Sr3Ga3SbSi2O14 (P321), electrons by r2SCAN + spin-orbit coupling => highest power factor over relaxation time (300 K) 2.7 ×10¹⁰ W/(m K² s), highest power factor over relaxation time (600 K) 7.4 ×10¹⁰ W/(m K² s), highest power factor over relaxation time (900 K) 13 ×10¹⁰ W/(m K² s)
monoclinic Sc4AuAsTe2 (P2/m, monoclinic) by DFT-r2SCAN => mean Bader basin volume (Sc) 11.8 Å³, mean Bader basin volume (Au) 33.9 Å³, mean Bader basin volume (As) 31.4 Å³, mean Bader basin volume (Te) 37.4 Å³
monoclinic La4SnSbTe2 (P2/m, monoclinic), with the lattice vectors of La4SnAsTe2 by DFT-PBEsol => calculated band gap 0.0 eV
rhombohedral Rb3Ac3ZrO8 (R-3m, rhombohedral) by DFT-r2SCAN => formation energy -2.9 eV per atom
tetragonal CrMn3 (P-4m2, tetragonal) by DFT-r2SCAN => field gradient Vzz (Cr) 1.55 ×10²¹ V/m², field gradient's asymmetry (Cr) 0.16, quadrupole coupling size (Cr) 5.61 MHz, highest NQR line (Cr) 2.82 MHz
tetragonal In2NpO6 (P42/mnm, tetragonal) by r2SCAN shifted to the HSE06 gap => refractive index at long wavelengths 2.12, electronic permittivity 4.48, refractive index at 589 nm 2.18, birefringence at long wavelengths 0.096, birefringence at 589 nm 0.101, Abbe number 22
monoclinic Y6C2Se2S (C2/m, monoclinic) by DFT-r2SCAN => interband ε2 (0.5 eV) 20, interband ε2 (0.75 eV) 18, interband ε2 (1 eV) 10, interband ε2 (1.25 eV) 6.8, interband ε2 (1.5 eV) 6.2, interband ε2 (2 eV) 6.0
cubic ordered Mg0.75Cd0.25Te (P-43m, cubic) by r2SCAN and r2SCAN+rVV10 (remark: signs depend on the cell's orientation) => ions' part of the Pockels coefficient (r41) -0.22 pm/V
C10H12Br2CuN4O2 (P-1) by r2SCAN+rVV10 => energy above hull 281 meV/atom, cohesive energy 4.60 eV/atom, density 2.29 g/cm³
Cu3RhF9 (Cc) by r2SCAN+U => energy above hull 122 meV/atom, density 4.71 g/cm³
trigonal Sr5Bi2Te2S6 (P-3m1, trigonal), temperature: 600, bands: hse06, doping: 19 by r2SCAN's bands fitted to HSE06's (with spin-orbit coupling) => band gap of the bands used, in HSE06 with spin-orbit coupling, negative for an overlap 0.80 eV
orthorhombic ordered Si0.5Ge0.5 (I212121, orthorhombic) by DFT-PBEsol => lowest optical phonon at the zone centre (negative if imaginary) 93.64 cm⁻¹, mean lattice thermal conductivity at 300 K 32.48 W/(m K), mean lattice thermal conductivity at 300 K with a single isotope of each element 36.29 W/(m K)